Calculated properties

r²SCAN gives Y2Ir3ZnGa4 in P-4m2 an imaginary part of the interband dielectric function at 0.5 eV of 72, an imaginary part of the interband dielectric function at 0.75 eV of 59, an imaginary part of the interband dielectric function at 1 eV of 38, an imaginary part of the interband dielectric function at 1.25 eV of 27, an imaginary part of the interband dielectric function at 1.5 eV of 24 and an imaginary part of the interband dielectric function at 2 eV of 14.

r²SCAN gives tetragonal Mg1 Pd6 Pt2 in P42/mnm an imaginary part of the interband dielectric function at 3 eV of 11 and an imaginary part of the interband dielectric function at 5 eV of 5.1.

r²SCAN gives tetragonal Ca1 Ga1 Sc1 in P4/nmm an imaginary part of the interband dielectric function at 0.5 eV of 16, an imaginary part of the interband dielectric function at 0.75 eV of 20, an imaginary part of the interband dielectric function at 1 eV of 27, an imaginary part of the interband dielectric function at 1.25 eV of 26, an imaginary part of the interband dielectric function at 1.5 eV of 13 and an imaginary part of the interband dielectric function at 2 eV of 13.

r2SCAN+rVV10 predicts that orthorhombic Pt1 Sb1 Te1 in Pmn21 has an imaginary part of the interband dielectric function at 3 eV of 22 and an imaginary part of the interband dielectric function at 5 eV of 8.5.